Calculated properties

Q: What does PBEsol give for CsMnBr3 (P63/mmc) (remark: not the ground state)?
A: The elastic constant C44 is 2.39 GPa, the largest spin moment on one atom is 4.457 μB and the Poisson's ratio (Hill average) is 0.323.
Experiment gives it a C44 of 2.9 GPa (single crystal, 298 K, ultrasonic phase comparison) and an ordered moment of 3.5 μB (CsNiCl3 type, for Mn, 4.5 K).

Q: What does PBEsol give for CdHg₃ZnTe₅ (R3m, rhombohedral)?
A: The elastic constant C44 is 13.44 GPa, the Poisson's ratio (Hill average) is 0.343, the longitudinal speed of sound in a polycrystal is 2.976 km/s, the transverse speed of sound in a polycrystal is 1.456 km/s and the elastic Debye temperature is 151.6 K.

Q: What does MACE-MPA-0 (machine-learned potential) give for Fe₅Pt₄Ni₄ (I4/m, tetragonal)?
A: The elastic constant C44 is 118.7 GPa, the Poisson's ratio (Hill average) is 0.320, the longitudinal speed of sound in a polycrystal is 4.829 km/s, the transverse speed of sound in a polycrystal is 2.483 km/s and the elastic Debye temperature is 351.9 K.

Q: What does r2SCAN give for MnNi₆Ga (P6̄m2, hexagonal) (remark: doubtful)?
A: The elastic constant C44 is 66.06 GPa, the highest zone-centre vibration of the computed cell is 299.1 cm⁻¹, the Poisson's ratio (Hill average) is 0.313, the longitudinal speed of sound in a polycrystal is 5.849 km/s, the transverse speed of sound in a polycrystal is 3.050 km/s and the elastic Debye temperature is 454.5 K.

Task: estimate the PET-OMAD-S (machine-learned potential) result for K₂Au (P6/mmm, hexagonal).
Answer: elastic constant C44 8.10 GPa and Poisson's ratio (Hill average) 0.319

Q: What does PBEsol give for In2Ga3Al2As7 (R3m)?
A: The elastic constant C44 is 30.70 GPa, the Poisson's ratio (Hill average) is 0.270, the Vickers hardness (empirical estimate) is 5.309 GPa, the longitudinal speed of sound in a polycrystal is 4.738 km/s, the transverse speed of sound in a polycrystal is 2.658 km/s and the elastic Debye temperature is 304.3 K.

Task: estimate the SevenNet-0 (machine-learned potential) result for KV2Br6 (P-31m).
Answer: elastic constant C44 4.78 GPa, highest zone-centre vibration of the computed cell 229.9 cm⁻¹, Poisson's ratio (Hill average) 0.336, longitudinal speed of sound in a polycrystal 2.554 km/s, transverse speed of sound in a polycrystal 1.268 km/s and elastic Debye temperature 132.7 K

Task: estimate the MACE-MPA-0 (machine-learned potential) result for Zr₄GaSnN₂ (P6̄m2, hexagonal).
Answer: elastic constant C44 84.63 GPa, Poisson's ratio (Hill average) 0.292, longitudinal speed of sound in a polycrystal 5.916 km/s, transverse speed of sound in a polycrystal 3.205 km/s and elastic Debye temperature 415.8 K